Computed values

| Crystal | Symmetry | Method | Result |
|---|---|---|---|
| IrLa2CaBa | P4/mmm | DFT-r2SCAN | Ba 5d partial density of states at the Fermi level per eV per Ba atom 1.01; Ca 3d partial density of states at the Fermi level per eV per Ca atom 0.36; La 5d partial density of states at the Fermi level per eV per La atom 0.67; La 4f partial density of states at the Fermi level per eV per La atom 0.074; Ir 5d partial density of states at the Fermi level per eV per Ir atom 0.17 |
| Zr2O | P-31m | DFT-r2SCAN | Zr 4d partial density of states at the Fermi level per eV per Zr atom 0.44; O 2p partial density of states at the Fermi level per eV per O atom 0.022 |
| InZn2MgSr | Imm2 | DFT-r2SCAN | Sr 4d partial density of states at the Fermi level per eV per Sr atom 0.65; Zn 3d partial density of states at the Fermi level per eV per Zn atom 0.007; In 5s partial density of states at the Fermi level per eV per In atom 0.037; In 5p partial density of states at the Fermi level per eV per In atom 0.82 |
| Y2Sc3Pd2 | C2/m | DFT-r2SCAN | Y 4d partial density of states at the Fermi level per eV per Y atom 1.16; Sc 3d partial density of states at the Fermi level per eV per Sc atom 0.88; Pd 4d partial density of states at the Fermi level per eV per Pd atom 0.10 |
| Mo2TiS4 | C2/m | DFT-r2SCAN | Ti 3d partial density of states at the Fermi level per eV per Ti atom 0.63; Mo 4d partial density of states at the Fermi level per eV per Mo atom 0.33; S 3p partial density of states at the Fermi level per eV per S atom 0.054 |
| Bi4PtRh3 | P2/m | DFT-r2SCAN | Rh 4d partial density of states at the Fermi level per eV per Rh atom 0.71; Pt 5d partial density of states at the Fermi level per eV per Pt atom 0.35; Bi 6s partial density of states at the Fermi level per eV per Bi atom 0.093; Bi 6p partial density of states at the Fermi level per eV per Bi atom 0.43 |
| Mg4LaCa3 | P4/mmm | DFT-r2SCAN | Ca 3d partial density of states at the Fermi level per eV per Ca atom 0.78; La 5d partial density of states at the Fermi level per eV per La atom 1.25; La 4f partial density of states at the Fermi level per eV per La atom 0.13 |
| Y8Si3PTe4 | R-3m | r²SCAN+rVV10 | Y 4d partial density of states at the Fermi level per eV per Y atom 0.28; Si 3p partial density of states at the Fermi level per eV per Si atom 0.080; P 3p partial density of states at the Fermi level per eV per P atom 0.031; Te 5s partial density of states at the Fermi level per eV per Te atom 0.001; Te 5p partial density of states at the Fermi level per eV per Te atom 0.045 |